Simulation summary

Crystal & Symmetry & Theory & Result \\
\hline
Ti3P & I-4, No. 82 & r2SCAN+rVV10 & unit-cell volume (Z = 8) 488.3 Å³ \\
Au7PdCu & P312, No. 149 & EAM (force field) & unit-cell volume 145.8 Å³; number of formula units Z 1; volume per atom 16.20 Å³ \\
Mn3Ta2Ge & P63/mmc, No. 194 & r2SCAN & unit-cell volume (12 atoms) 167.3 Å³ \\
CoP2 & P21/c, No. 14 & PBE & unit-cell volume 157.1 Å³; number of formula units Z 4 \\
TlLi2Ge & Fm-3m, No. 225 & r2SCAN & unit-cell volume (Z = 4) 285.6 Å³ \\
CdSrBaAsP & Cmc21, No. 36 & r2SCAN+rVV10 & unit-cell volume (Z = 4) 580.8 Å³ \\
ZrMgO3 & R3c, No. 161 & r2SCAN & unit-cell volume (hexagonal axes) 344.0 Å³; number of atoms in the cell 30 \\
NbAg2Au2 & Cm & HSE06 & unit-cell volume 173.2 Å³; number of formula units Z 2 \\